SnGeP₂ (space group I4̄2d)
functional: PBEsol
mean atomic volume: 22 A^3/atom